Calculated properties

## W₂Nb₂C₃ [C2/m, no. 12]
r²SCAN results
average W-site bond length (5 nearest neighbors): 2.169 Å